Simulation summary

With DFT-r2SCAN, we obtain for Ag8Al3(112) surface [#12] a work function of 4.48 eV.

With DFT-r2SCAN, we obtain for LaIrGe3(001) surface [#107] (half a layer of Ge termination above La) a work function of 3.89 eV.

Calculations on Ti2Ni2Sn(101) surface [#136] (spin-restricted) with DFT-r2SCAN yield a work function of 3.95 eV.

With DFT-r2SCAN, we obtain for Ag3FeF8(110) surface [#1] (2 F termination above F and F) a work function of 8.25 eV.

Calculations on Fe2Co2Ni(11-20) surface [#160] (film thickness 4.9 Å) with DFT-PBEsol yield a work function of 4.35 eV.

Calculations on CeAu4Cd2(110) surface [#139] (Au termination above 2 Cd) with DFT-r2SCAN yield a work function of 4.20 eV.

Calculations on the (010) surface of Ca2Rh2Sb [C2/c] (11.3 Å film) with DFT-r2SCAN yield a work function of 3.43 eV.

Calculations on α-MoB2(11-20) surface [#191] (film thickness 7.5 Å) with DFT (LDA) yield a work function of 5.70 eV.

Calculations on NiIr2F9(10-10) surface [#150] (NiF termination above F) with DFT-r2SCAN yield a work function of 7.29 eV.

Calculations on the (100) surface of Ti3Pd7 [C2/m] (13.7 Å film) with DFT-r2SCAN yield a work function of 3.55 eV.

Calculations on Eu5Sn3H(001) surface [#140] (EuSn2 termination above 2 Eu) with DFT-r2SCAN yield a work function of 3.55 eV.

With DFT-r2SCAN, we obtain for YPtP(10-10) surface [#187] (P termination above Y) a work function of 4.89 eV.

With DFT-r2SCAN, we obtain for Ga3Al(110) surface [#65] (2 Ga termination above GaAl) a work function of 4.21 eV.

With DFT-HSE06, we obtain for Ti2Nb2C3(001) surface [#12] (film thickness 5.3 Å) a work function of 3.49 eV.

With DFT-r2SCAN, we obtain for Chevrel-phase SmMo6S8(11-20) surface (half a layer of S termination above half a layer of S and Mo) a work function of 5.21 eV.

Calculations on LaIr2Ge2(001) surface [#129] (Ge termination above 2 Ir) with DFT-r2SCAN yield a work function of 5.01 eV.

Calculations on LaPdTl(10-10) surface [#189] (half a layer of LaPdTl termination above Tl) with DFT-r2SCAN yield a work function of 3.50 eV.

With DFT-r2SCAN, we obtain for the (010) surface of Ti3GeC [Cmcm] a work function of 4.77 eV.

With DFT-r2SCAN, we obtain for TbSc2(10-11) surface [#166] a work function of 3.35 eV.

With EV93, we obtain for substitutional bismuth on the tellurium site in a sheet of Ag2TeI6 (1 out of 4) a work function of 5.58 eV.

Calculations on the (101) surface of YPdAl [Pnma] with DFT-r2SCAN yield a work function of 3.06 eV.

With DFT-r2SCAN, we obtain for Cu3Au-type TaIr3(110) surface (TaIr termination above 2 Ir) a work function of 3.97 eV.

With DFT-r2SCAN, we obtain for the (10-10) surface of La2Pd4InGa [P-3m1] (ending in half a plane of InGa over LaPd2) a work function of 3.70 eV.

With DFT (LDA), we obtain for a two-dimensional crystal of Ti2CF2 MXene (2-layer stack) a work function of 4.99 eV.